Calculated properties

triclinic C14H13N5O5S [P-1, no. 2] | r²SCAN+rVV10 | effective mass of holes at 3° to the b-axis 4.5 m_0 | effective mass of holes at 14° to the bc-plane normal 50 m_0
triclinic HgWCl4 [P-1, no. 2] | r²SCAN+U+rVV10 | m*_h (10° off [111]) 1.8 m_0 | m*_h (8° off [01−1]) 4.0 m_0 | effective mass of holes at 26° to the bc-plane normal 21 m_0
rhombohedral CsRb2TlCl6 [R-3, no. 148] | r²SCAN+rVV10 | effective hole mass parallel to the ab plane 8.4 m_0 | c-axis hole effective mass 10 m_0
monoclinic SmBiO4 [C2/c, no. 15] | r2SCAN meta-GGA | effective mass of holes at 12° to the ab-plane normal 2.9 m_0 | m*_h,b 4.7 m_0 | hole effective mass at 12° from the a axis 4.8 m_0